Computed values

r2SCAN with hybrid band edges predicts that an a-Ga0.8Al0.2O1.5/4H-SiC gate stack (remark: a learned potential made the glass; this method failed a lab check: barrier for electrons) has a conduction band offset (CBO, Ga0.8Al0.2O1.5 relative to 4H-SiC) of -0.84 eV. r2SCAN+rVV10 with HSE06 band edges predicts that P-31m Ta2N(11-2-1) on F-43m LiAlSi(110) (remark: this method failed a lab check: a barrier's change between two metals on one substrate) has an n-type Schottky barrier height of 0.25 eV and a p-type Schottky barrier height of 0.22 eV. r2SCAN with HSE06 band edges gives RhPb2 on GaN(0001) (remark: this method failed its lab check) an n-type Schottky barrier height of 0.51 eV and a p-type Schottky barrier height of 2.64 eV. r2SCAN+rVV10 with HSE06 band edges predicts that a film of Ac(100) on RuP2(101) (remark: this method failed a lab check: a barrier's change between two metals on one substrate) has an n-type Schottky barrier height of 0.423 eV and a p-type Schottky barrier height of 0.623 eV. r2SCAN with HSE06 band edges gives SiGe(100) covered by YSe (remark: this method failed its lab check) an n-type Schottky barrier height of 0.58 eV and a p-type Schottky barrier height of 0.45 eV. r2SCAN with HSE06 band edges predicts that ZnO(0001) covered by Rh2Ge (remark: this method failed its lab check) has an n-type Schottky barrier height of 0.41 eV and a p-type Schottky barrier height of 2.09 eV. r2SCAN+rVV10 with HSE06 band edges gives the interface between Mo(110) and Y2O3(110) (bixbyite structure) an n-type Schottky barrier height of 2.00 eV. r2SCAN+rVV10 with HSE06 band edges predicts that Cmcm Hf3AlN(010) on P42/nmc ZrO2(100) (remark: this method failed a lab check: a barrier's change between two metals on one substrate) has an n-type Schottky barrier height of 0.94 eV and a p-type Schottky barrier height of 4.76 eV. r2SCAN with hybrid band edges gives an a-Al2Be2O5/GaN gate stack (remark: a learned potential made the glass; this method failed a lab check: barrier for electrons) a conduction band offset (CBO, Al2Be2O5 relative to GaN) of 2.783 eV. r2SCAN with hybrid band edges predicts that an a-Si0.8Zr0.2O2/GaN gate stack (remark: a learned potential made the glass; this method failed a lab check: barrier for electrons) has a conduction band offset (CBO, Si0.8Zr0.2O2 relative to GaN) of 3.50 eV. r2SCAN with HSE06 band edges gives CdSe(0001) covered by PdGa (remark: this method failed its lab check) an n-type Schottky barrier height of -0.13 eV and a p-type Schottky barrier height of 1.54 eV. r2SCAN+rVV10 with HSE06 band edges predicts that a film of Ru(10-11) on InGaN2(010) [wurtzite (10-10)] (remark: this method failed a lab check: a barrier's change between two metals on one substrate) has an n-type Schottky barrier height of -0.15 eV and a p-type Schottky barrier height of 1.75 eV. r2SCAN with HSE06 band edges predicts that Dy on AlN(10-10) (remark: this method failed its lab check; 4f levels left out) has an n-type Schottky barrier height of 1.88 eV and a p-type Schottky barrier height of 3.73 eV. r2SCAN+rVV10 with HSE06 band edges predicts that a film of Pt3Te4(0001) on SrCO3(001) (remark: this method failed a lab check: a barrier's change between two metals on one substrate) has an n-type Schottky barrier height of 4.90 eV and a p-type Schottky barrier height of 1.50 eV. r2SCAN+rVV10 with HSE06 band edges gives a film of YMg(110) on TiO2(100) [P42/mnm] (remark: this method failed a lab check: a barrier's change between two metals on one substrate) an n-type Schottky barrier height of 0.46 eV and a p-type Schottky barrier height of 2.92 eV. r2SCAN+rVV10 with HSE06 band edges gives a film of Sc2C(0001) on AlSb(111)B (remark: this method failed a lab check: a barrier's change between two metals on one substrate) an n-type Schottky barrier height of 1.19 eV and a p-type Schottky barrier height of 0.360 eV. r2SCAN+rVV10 with HSE06 band edges gives a film of ZrSiS(001) on ZnGa2Se4(001) (remark: this method failed a lab check: a barrier's change between two metals on one substrate) an n-type Schottky barrier height of 1.68 eV and a p-type Schottky barrier height of 0.74 eV. r2SCAN+rVV10 with HSE06 band edges gives a film of YNi2(111) on Ga4GeO8(20-1) (remark: this method failed a lab check: a barrier's change between two metals on one substrate) an n-type Schottky barrier height of 0.299 eV and a p-type Schottky barrier height of 3.95 eV. r2SCAN+rVV10 with HSE06 band edges predicts that the interface between Cd(0001) and GaPO4(01−12) (berlinite structure) has an n-type Schottky barrier height of 2.35 eV. r2SCAN+rVV10 with HSE06 band edges predicts that a film of CuAl(11-2) on BeSe(110) (remark: this method failed a lab check: a barrier's change between two metals on one substrate) has an n-type Schottky barrier height of 1.54 eV and a p-type Schottky barrier height of 1.79 eV. r2SCAN+rVV10 with HSE06 band edges predicts that the interface between Au(111) and ThO2(110) (fluorite structure) has an n-type Schottky barrier height of 4.12 eV. r2SCAN with HSE06 band edges gives 6H-SiC(000-1) covered by Nb3Pt (remark: this method failed its lab check) an n-type Schottky barrier height of 0.89 eV and a p-type Schottky barrier height of 2.02 eV. r2SCAN with hybrid band edges gives an a-Ta0.7La0.3O1.6N0.4/4H-SiC gate stack (remark: a learned potential made the glass; this method failed a lab check: barrier for electrons) a conduction band offset (CBO, Ta0.7La0.3O1.6N0.4 relative to 4H-SiC) of -0.02 eV. r2SCAN with HSE06 band edges predicts that In2AsP(110) covered by Al (remark: this method failed a lab check: a barrier's change between two contacts on one III–V crystal; this method failed a lab check: a barrier's change between two nitrides or other such compounds on Si or Ge) has an n-type Schottky barrier height of -0.12 eV and a p-type Schottky barrier height of 0.87 eV.